First-principles data

At the hybrid DFT (HSE06) level, ZnSO4 (Pnma) shows a volume of the unit cell (Z = 4) of 280.1 Å³.

According to DFT (PBEsol), NbW<sub>2</sub>AlN<sub>4</sub> (#156) has a unit cell volume (Z = 1) of 92.88 Å³.

According to HSE06+D3(BJ), MoReS<sub>3</sub>Se (#156) has a cell volume of 101.0 Å³, a number of atoms in the cell of 6 and a volume per atom of 16.83 Å³.

According to PET-OMAD-S (machine-learned potential), Sr<sub>2</sub>AgHg (#38) has a cell volume V (8 atoms) of 251.0 Å³.

At the DFT (PBE) level, CaAuBi (#216) shows a volume of the unit cell (12 atoms) of 338.6 Å³.

At the AM05 level, Ti<sub>2</sub>NbAl<sub>3</sub> (#65) shows a unit cell volume of 191.6 Å³ and a number of formula units Z of 2.

According to SOGGA, RbKSrCr<sub>2</sub>O<sub>8</sub> (#160) has a unit cell volume (hexagonal axes) of 593.0 Å³ and a number of atoms in the cell of 39.

According to DFT (PBEsol), Fe<sub>2</sub>PdMn<sub>2</sub>Co<sub>4</sub> (#12) (remark: doubtful) has a volume of the conventional unit cell (18 atoms) of 196.4 Å³.

At the MACE-MPA-0 (machine-learned potential) level, Sn<sub>2</sub>Ge<sub>3</sub>STe<sub>4</sub> (#8) shows a cell volume of 581.9 Å³ and a number of formula units Z of 2.

At the DFT (r2SCAN) level, La2Ru3Mn (R-3m) shows a unit cell volume (hexagonal axes, Z = 3) of 342.3 Å³.

According to DFT (r2SCAN), Zr<sub>2</sub>N<sub>2</sub>O (#139) has a unit cell volume of 178.0 Å³, a number of atoms in the cell of 10 and a volume per atom of 17.80 Å³.

According to DFT (r2SCAN), ZrMoW4 (F-43m) has a unit cell volume (Z = 4) of 422.0 Å³ and a volume per atom of 17.58 Å³.

According to DFT (PBEsol), Hf<sub>4</sub>Fe<sub>3</sub>Co (#123) has a unit cell volume of 119.4 Å³, a number of formula units Z of 1 and a volume per atom of 14.92 Å³.

According to SOGGA, ordered Hg<sub>0.8</sub>Zn<sub>0.2</sub>Se<sub>0.2</sub>Te<sub>0.8</sub> (#119) has a volume of the unit cell (20 atoms) of 632.5 Å³.

At the MACE-MPA-0 (machine-learned potential) level, ordered Ga<sub>0.5</sub>Al<sub>0.5</sub>P (#160) shows a unit cell volume (hexagonal axes, 12 atoms) of 250.0 Å³ and a volume per atom of 20.83 Å³.

According to DFT (LDA), RuSn (#221) has a unit cell volume of 31.80 Å³ and a number of formula units Z of 1.

According to rev-vdW-DF2, NaNbO2 (P63/mmc) has a volume of the unit cell (Z = 2) of 87.76 Å³.

At the PET-OMat-S (machine-learned potential) level, K<sub>2</sub>AuFeH<sub>6</sub> (#123) shows a volume of the conventional unit cell of 124.4 Å³ and a number of atoms in the cell of 10.

According to r²SCANh, TiTaO<sub>3</sub>N (#14) has a unit cell volume (Z = 4) of 243.1 Å³.

According to MACE-MPA-0 (machine-learned potential), Sn2GeSe3 (P3m1) (remark: doubtful) has a unit cell volume (Z = 1) of 155.2 Å³.

At the MACE-MPA-0 (machine-learned potential) level, Sr<sub>2</sub>AgGaO<sub>4</sub> (#123) shows a unit cell volume (8 atoms) of 127.5 Å³.

According to HSE06+D3, SbNS<sub>2</sub>F<sub>6</sub> (#12) (remark: doubtful: two programs disagree under rev-vdW-DF2) has a volume of the conventional unit cell of 352.9 Å³ and a number of formula units Z of 2.

At the DFT (r2SCAN) level, delta-U<sub>2</sub>Ti shows a unit cell volume (3 atoms) of 54.39 Å³ and a volume per atom of 18.13 Å³.

According to DFT (r2SCAN), SbAs<sub>3</sub> (#25) has a unit cell volume (Z = 1) of 97.48 Å³.